Compound	Theory	Valence band offset Ev(film) − Ev(substrate) [eV]	Conduction band offset Ec(film) − Ec(substrate) [eV]
antifluorite K2S (111) grown on cubic Si (100), coincidence cell 2	r2SCAN+rVV10 with HSE06 band edges	-1.96	0.276